DFT results

At the r2SCAN+rVV10 level, PuNaBr6 [R-3, #148] shows a sizes of spin moments (with spin-orbit coupling, Pu) of 3.24 μB.

At the r2SCAN level, Ru2MgLa6 [C2/m, #12] shows a bulk modulus of 35 GPa.